DFT results

| Crystal | Space group | Functional | Energy above hull [meV/atom] | Cohesive energy [eV/atom] | States at Fermi level [per eV per atom] | Unenhanced Sommerfeld coefficient [mJ/(mol K²)] | Density [g/cm³] | Formation energy with spin-orbit coupling [eV/atom] |
|---|---|---|---|---|---|---|---|---|
| La2Cd3Sn3 | Pmmm | r2SCAN | 63 | 3.12 | 0.48 | 9.12 | 7.54 | -0.514 |